DFT results

When Au3La2RhSn4 in P-4m2 is calculated with r2SCAN, the ε_2 at 0.5 eV excluding the intraband (Drude) term is 55, the ε_2 at 0.75 eV excluding the intraband (Drude) term is 33, the ε_2 at 1 eV excluding the intraband (Drude) term is 21, the ε_2 at 1.25 eV excluding the intraband (Drude) term is 22, the ε_2 at 1.5 eV excluding the intraband (Drude) term is 26 and the ε_2 at 2 eV excluding the intraband (Drude) term is 18.